Calculated properties

With HSE06 with spin–orbit coupling, we obtain for the InxAl1−xAs (x = 0.1875)–AlxGa1−xAs (x = 0.375) heterointerface (substrate: In0.1875Al0.8125As(001)) an Ec(second layer) - Ec(first layer) of -0.068 eV, an Ev(first layer) - Ev(second layer) of -0.314 eV, a calculated Eg(first layer) of 1.969 eV and a calculated Eg(second layer) of 1.588 eV.